P4/nmm NdSF(001) on Cmcm Ta3N5(001) | r²SCAN+rVV10 with HSE06 band edges (remark: 4f levels left out) | valence-band edge of the film above that of the substrate: -1.12 eV | conduction-band edge of the film above that of the substrate: -1.31 eV
NiO(100) on a BaMoO$_4$(001) substrate | r²SCAN+rVV10 with HSE06 band edges | valence-band edge of the film above that of the substrate: 2.32 eV | conduction-band edge of the film above that of the substrate: 1.43 eV